Computed values

- lithium indium telluride (LiInTe₂) [Pnnm]: r2SCAN meta-GGA cell volume (8 atoms) 221.5 Å³
- In2GaAlAs4 [I-4]: r²SCAN+rVV10 unit cell volume 402.7 Å³, number of formula units Z 2, volume per atom 25.17 Å³
- Cd2Pb2SeTe3 [P3m1]: DFT (PBEsol) volume of the unit cell 302.2 Å³, number of formula units Z 1
- InCo₂Mn [Fm-3m]: HSE06 hybrid DFT (remark: doubtful) cell volume V (16 atoms) 247.6 Å³
- WTa [P2₁/m]: MACE-MPA-0 (machine-learned potential) conventional cell volume 68.23 Å³, number of atoms in the cell 4, volume per atom 17.06 Å³
- Sr2SnTiO6 [Pmm2]: revPBE unit cell volume (10 atoms) 136.1 Å³, volume per atom 13.61 Å³
- 3R-ScAgO₂: r2SCAN meta-GGA unit cell volume (hexagonal axes, Z = 3) 165.4 Å³, volume per atom 13.78 Å³
- Hf₄Pb₂N₃ [P-3m1]: r2SCAN meta-GGA cell volume (9 atoms) 152.7 Å³, volume per atom 16.97 Å³
- Al₆WTi [P4/mmm]: DFT (PBEsol) conventional cell volume (8 atoms) 120.7 Å³
- Ta₄ZrN₅ [R-3m]: r2SCAN meta-GGA unit cell volume (hexagonal axes) 327.6 Å³, number of formula units Z 3, volume per atom 10.92 Å³
- Ta₂WS₄Se₂ [P-6m2]: rev-vdW-DF2 unit cell volume (Z = 1) 182.0 Å³
- In₂CS [P-4m2]: HSE06 hybrid DFT unit cell volume 82.50 Å³, number of atoms in the cell 4, volume per atom 20.62 Å³
- V₉O₈F₂ [R-3m]: r²SCAN+rVV10 cell volume (hexagonal axes) 570.0 Å³, number of atoms in the cell 57
- ZnHg2Se3 [P1]: rev-vdW-DF2 conventional cell volume (12 atoms) 295.4 Å³
- NaCl-type lanthanum monoxide: r2SCAN meta-GGA conventional cell volume (8 atoms) 136.5 Å³
- Cu₄Ti₃SiGe [P-6]: DFT (PBEsol) volume of the conventional unit cell 122.0 Å³, number of atoms in the cell 9
- AlNbReO6 [Cmmm]: r2SCAN meta-GGA unit cell volume 378.4 Å³, number of atoms in the cell 36
- In₄Sb₃As [P-43m]: r²SCAN+rVV10 unit cell volume (8 atoms) 263.8 Å³
- AlTi₄N₂S [P-6m2]: MACE-MPA-0 (machine-learned potential) unit-cell volume (Z = 1) 101.4 Å³
- CoRuHfSc [F-43m]: DFT (PBEsol) unit-cell volume 248.7 Å³, number of atoms in the cell 16
- YAl3Se6 [P21/c]: r²SCAN+rVV10 conventional cell volume 990.8 Å³, number of formula units Z 4, volume per atom 24.77 Å³
- GaSe₂ [P1]: DFT (PBEsol) conventional cell volume 143.9 Å³, number of atoms in the cell 6
- ZnRuO4 [P2/c]: r2SCAN meta-GGA volume of the conventional unit cell (Z = 2) 127.7 Å³
- Nb2F [Fmmm]: LAK conventional cell volume 203.6 Å³, number of atoms in the cell 12
- C₁₉H₁₈O [Cc]: r²SCAN+rVV10 unit cell volume (152 atoms) 1379 Å³
- HfAlBO₅ [C2/c]: r2SCAN meta-GGA cell volume (32 atoms) 284.8 Å³
- CuMgAs [P6₃mc]: r2SCAN meta-GGA cell volume V (6 atoms) 97.98 Å³
- Zn3BN3 [P4/mmm]: MACE-MPA-0 (machine-learned potential) conventional cell volume (7 atoms) 76.41 Å³
- Ni₂PdPtGe₄ [Pm]: r2SCAN meta-GGA unit cell volume 119.2 Å³, number of atoms in the cell 8, volume per atom 14.90 Å³
- AlSc₃ [P6₃/mmc]: DFT (PBEsol) unit cell volume (8 atoms) 167.8 Å³, volume per atom 20.98 Å³
- NiCoFe₂Ti [P4mm]: DFT (PBEsol) volume of the unit cell 119.0 Å³, number of formula units Z 2
- Nd2Pd3Sb4 [P21/m]: r²SCAN+rVV10 unit cell volume 833.8 Å³, number of atoms in the cell 36